Calculated properties

Formula & Symmetry & Functional & Incompressibility [GPa] \\
\hline
CaZnGe & P-6m2 & DFT-r2SCAN & 56 \\
KAlTe$_2$ & I4/mcm & r2SCAN+rVV10 & 24 \\